r2SCAN meta-GGA gives TbNaSi2O6 (space group P21/c) a hole effective mass along a direction 18° from [10−1] of 4.0 m0, a hole effective mass along a direction 2° from [101] of 6.2 m0 and a hole mass along the b-axis of 17 m0.
r²SCAN+U predicts that FeSrK2O4 (space group I-4) has a basal-plane hole effective mass of 7.7 m0.
r²SCAN+rVV10 predicts that Tl3ICl2 (space group Immm) has a hole mass along the b-axis of 0.19 m0, a m*h,a of 0.96 m0 and a c-axis hole mass mh,c of 1.2 m0.
r²SCAN+U gives SrNiF5 (space group P212121) a c-axis hole mass mh,c of 3.3 m0, a hole mass along the b-axis of 3.8 m0 and a m*h,a of 4.8 m0.
r2SCAN meta-GGA gives Mn2YS4 (space group P-1) a hole effective mass along a direction 18° from [011] of 4.7 m0, a hole effective mass along a direction 24° from [1−10] of 10 m0 and a hole effective mass along a direction 26° from [11−1] of 13 m0.
r²SCAN+rVV10 predicts that C9H3DyO6 (space group P4322) has a c-axis hole mass mh,c of 11 m0.
r²SCAN+rVV10 gives Ba3SiSe5 (space group Pnma) a m*h,a of 0.75 m0, a c-axis hole mass mh,c of 3.7 m0 and a hole mass along the b-axis of 8.5 m0.
r²SCAN+U predicts that RuCrAcO6 (space group C2) has a m*h,a of 1.6 m0, a hole mass along the b-axis of 2.7 m0 and a hole effective mass mh* normal to the (001) plane of 4.4 m0.